crystal  symmetry  case  functional  remark  result
MnSe  Cmc2₁  -  optB88-vdW+U+SOC  -  largest on-site spin moment 4.436 μ_B; largest orbital moment magnitude on any atom 0.010 μ_B
CsKMnF₂Cl₄  I4̄m2  -  DD-r2SCANH  -  largest on-site spin moment 3.307 μ_B
GeCr₂VSe₂S₄  P1  -  DFT-HSE06  -  largest on-site spin moment 2.999 μ_B
CsErS₂  R3̄m  -  PBEsol+SOC  -  largest on-site spin moment 2.601 μ_B; largest orbital moment magnitude on any atom 3.148 μ_B
CuMg₂As₂O₈  P1̄  -  r2SCAN+rVV10  -  largest on-site spin moment 0.700 μ_B
SrFe₂O₆  P3̄1m  -  optB86b-vdW+SOC  not the ground state  largest on-site spin moment 2.219 μ_B; largest orbital moment magnitude on any atom 0.004 μ_B
V₃Se₂Te₄  P6̄m2  -  DFT-HSE06  -  largest on-site spin moment 1.472 μ_B
ScMnAsO  P4/nmm  moments aligned in the same direction  DFT-HSE06  -  largest on-site spin moment 2.848 μ_B
Cs₂CuMnCl₆  I4/mmm  (100) surface, slab thickness = 14.4 Å  r2SCAN+rVV10  -  largest on-site spin moment 4.374 μ_B
InCrFBrCl  Pmmm  1/1 SL  DFT-HSE06  -  largest on-site spin moment 3.696 μ_B
Cr₄AlGeC₂  P6̄m2  (112̄0) surface, slab thickness = 4.3 Å  DFT-r2SCAN  doubtful  largest on-site spin moment 2.707 μ_B
Na2BaMnP2O8  P-3m1  -  HLE16  -  largest on-site spin moment 4.700 μ_B
MnCr₂SiSe₆  R3  (0001) plane strained biaxially by -1%  DFT-HSE06  -  largest on-site spin moment 4.520 μ_B; elastic strain energy 1.951 meV per atom; average in-plane stress (tensile positive) -1.518 GPa
TaMnIr₂  P4/mmm  ↑↑↓ spin order  DFT-PBEsol  -  largest on-site spin moment 1.884 μ_B; density of electronic states g(E) within roughly 0.4 eV on either side of the Fermi level 0.818 states/eV per atom; spin polarisation of the electronic states near the Fermi level -10.13 %
Sr₂VSe₄  I4/mmm  -  DFT-HSE06  -  largest on-site spin moment 1.677 μ_B
K₂NaCuF₆ elpasolite  -  -  r2SCAN+SOC  not the ground state  largest on-site spin moment 1.151 μ_B; largest orbital moment magnitude on any atom 0.071 μ_B
Ni2Ge3O8  C2/m  -  DFT (LDA)  -  largest on-site spin moment 1.572 μ_B
Ba₂CoB₂O₆  C2/m  (010) surface, slab thickness = 7.9 Å  DFT-HSE06  not the ground state  largest on-site spin moment 2.692 μ_B
FeCo₅  P4/mmm  (110) surface, slab thickness = 10.4 Å  HSE12  -  largest on-site spin moment 3.360 μ_B
Ca₂VO₃  Immm  -  DFT-r2SCAN  -  largest on-site spin moment 2.519 μ_B
Cs₂Mn₃Te₄  Ibam  -  AM05  not the ground state  largest on-site spin moment 4.669 μ_B
Ba₃Sc₂Cr₂As₂O₅  I4/mmm  (100) plane strained biaxially by -3%  DFT-HSE06  -  largest on-site spin moment 3.584 μ_B
Gd₂CuO₄  I4/mmm  (100) surface, slab thickness = 3.9 Å  r2SCAN+SOC  -  largest on-site spin moment 6.726 μ_B; largest orbital moment magnitude on any atom 0.021 μ_B
CoBa2I6  C2/m  -  M08-SO  -  largest on-site spin moment 2.689 μ_B